Hf2V3Si [P63/mmc] / PBE / magnetic moment 0.00 μB/formula unit